Computed values

Bi2SrO6 (space group P-31m, #162) by r2SCAN with HSE06 band edges -> p-type doping limit above the VBM 1.86 eV, n-type doping limit below the CBM -1.26 eV
HfRuBr6 (space group P-31m) by LDA -> heat of formation -1.28 eV per atom
GaNiDy (space group Pnma, #62) by r²SCAN -> Ni–Ga nearest-neighbor distance 2.48 Å, Dy–Ni nearest-neighbor distance 2.80 Å
Cs3SiF7 (space group P4/mbm, #127), negative charge carriers (e⁻) by r2SCAN+SOC -> Seebeck coefficient at 900 K and a carrier concentration of 1e+18 cm⁻³ -534 μV K⁻¹, Seebeck coefficient at 900 K and a carrier concentration of 1e+19 cm⁻³ -337 μV K⁻¹, Seebeck coefficient at 900 K and a carrier concentration of 1e+20 cm⁻³ -155 μV K⁻¹
ZrV2S4Se2 (space group P-3m1), -1.5% biaxial strain in the (0001) plane by HISS -> computed energy gap 0.00 eV
Ho2CoGe2 (space group C2/m) by r²SCAN -> mean Ho Bader volume 17.0 Å³, mean Co Bader volume 16.0 Å³, mean Ge Bader volume 23.4 Å³
Pu2LiCl8 (space group C2/m, #12) by r2SCAN+rVV10 -> net spin moment 0.82 Bohr magnetons per atom
C12H24B2F8GdNa5O21 (space group R32, #155) by r2SCAN+rVV10 -> H–O nearest-neighbor distance 0.96 Å, H–C nearest-neighbor distance 1.10 Å, C–O nearest-neighbor distance 1.24 Å, B–F nearest-neighbor distance 1.39 Å, Na–O nearest-neighbor distance 2.28 Å, Gd–O nearest-neighbor distance 2.37 Å
FeTcTi2(310) surface (space group P4/mmm, #123) by r²SCAN -> surface energy γ 2.69 J/m2
CoFeMn6 (space group P4/mmm, #123) by r²SCAN -> Δa/a0 in percent at a ΔV/V0 of 1% 0.34, per cent change in c-axis length for a unit-cell volume change of 1 per cent 0.32
TeSe2 (space group R-3m, #166), negative charge carriers (e⁻) by HSE06+SOC -> largest ratio of power factor to scattering time at 300 K 1.1 ×10¹⁰ W/(m K² s), largest ratio of power factor to scattering time at 600 K 6.0 ×10¹⁰ W/(m K² s), largest ratio of power factor to scattering time at 900 K 15 ×10¹⁰ W/(m K² s)
C32H22CuF2N6S4 (space group C2/m, #12) by r2SCAN+rVV10 -> effective electron mass in the b direction 20 m0, electron effective mass at 3° from the c axis 37 m0
χ-Co3W, -3% uniaxial strain along [0001] by LDA -> net spin moment 0.00 Bohr magnetons per atom
InAgScLa (space group F-43m, #216) by r²SCAN -> heat of formation -0.38 eV per atom
In on Si(110) by r2SCAN with HSE06 band edges -> n-type Schottky barrier height 0.710 eV, p-type Schottky barrier height 0.409 eV [lab value: In on Si: Schottky barrier for electrons 0.66 eV (n-type Si, electrochemically deposited polycrystalline metal, I-V)]
PtRhRuNi (space group I-4m2, #119) by r²SCAN -> modulus of the Ni atomic spin moment with SO coupling 0.41 μ_B
Ga2AuCa2 (space group C2/m, #12) by r²SCAN -> absorptive part of the interband relative permittivity at 0.5 eV 76, absorptive part of the interband relative permittivity at 0.75 eV 40, absorptive part of the interband relative permittivity at 1 eV 29, absorptive part of the interband relative permittivity at 1.25 eV 19, absorptive part of the interband relative permittivity at 1.5 eV 17, absorptive part of the interband relative permittivity at 2 eV 15
Ga2IrLa6 (space group Amm2, #38) by r²SCAN -> elastic shear modulus 15.0 GPa, Young's modulus 40.9 GPa, lateral contraction ratio ν 0.36, density ρ 7.33 g/cm³, incompressibility K 50.0 GPa, AU 1.0
NaLa(SeO3)2 (space group P21/c) by HSE -> computed minimum direct energy gap 5.08 eV, computed band-gap energy (incl. SOC) 5.04 eV
K2PdCl4(100) (P4/mmm)/GaAs(111)B (F-43m) heterostructure by r2SCAN+rVV10 with HSE06 band edges -> valence band step from GaAs to K2PdCl4 -2.31 eV, conduction band step from GaAs to K2PdCl4 -0.566 eV
InCs3F6 (space group Fm-3m, #225) by r2SCAN+rVV10 -> net spin moment 0.00 Bohr magnetons per atom
V2Ni2Se3S3 (space group Pm, #6) by PBEsol+DMFT -> highest long-lived on-site d-electron moment in the paramagnetic (PM) phase 0.553 μ_B, largest unscreened (instantaneous) d-shell local moment 1.919 μ_B, quasiparticle mass enhancement 1.446
ZrSrSi2O7 (space group P21/c, #14), negative charge carriers (e⁻) by r2SCAN+SOC (remark: The electrons are so heavy that they may hop rather than move in bands, which the calculation assumes) -> Seebeck coefficient at 600 K and a carrier concentration of 1e+18 cm⁻³ -764 μV K⁻¹, Seebeck coefficient at 600 K and a carrier concentration of 1e+19 cm⁻³ -566 μV K⁻¹, Seebeck coefficient at 600 K and a carrier concentration of 1e+20 cm⁻³ -368 μV K⁻¹, Seebeck coefficient at 600 K and a carrier concentration of 1e+21 cm⁻³ -169 μV K⁻¹
VCoTe2 (space group P21/c, #14) by HSE -> computed minimum direct energy gap 0.40 eV
Mo3W8Ta (space group C2/m, #12) by r²SCAN -> ħω_p 6.57 eV, Fermi-surface rms average of vF 8.30 ×10⁵ m/s, electrical resistivity times electron MFP 9.99 ×10⁻¹⁶ Ω m², minimum plasma frequency 6.47 eV, maximum plasma energy ħω_p 6.72 eV, ρλ along the most favorable axis 9.43 ×10⁻¹⁶ Ω m²
CuEr2KS4 (space group Cmcm, #63) by r²SCAN -> volume 22.2 Å^3/atom
Zn7Au2Mg3 (space group R-3m, #166) by r²SCAN -> L* value 90, colour parameter a* -1, b* 0.00, C* value in CIELAB color space 1
Fe5V3 (space group Cmmm, #65) by r²SCAN -> elastic shear modulus 98.1 GPa, Young's modulus 239 GPa, lateral contraction ratio ν 0.22, density ρ 7.28 g/cm³, incompressibility K 143 GPa, AU 0.07
AgZnGaS3 (space group Cm) by r²SCAN -> elastic shear modulus 26.0 GPa, Young's modulus 69.6 GPa, lateral contraction ratio ν 0.34, density ρ 4.50 g/cm³, incompressibility K 71.1 GPa, AU 0.98
ZrPbO4 (space group Cmmm, #65) by r²SCAN -> dE_g/dT near 300 K (fixed lattice, r2SCAN phonons) -0.299 meV/K
FePbLi4O6 (space group C2, #5) by r2SCAN+U -> 2p orbital population per O atom (occupied states) 5.1, barycentre of the filled part of the O 2p band referenced to the valence band edge Ev -2.53 eV
UPH (space group P-6m2, #187) by r²SCAN -> U–H nearest-neighbor distance 2.22 Å, U–P nearest-neighbor distance 2.90 Å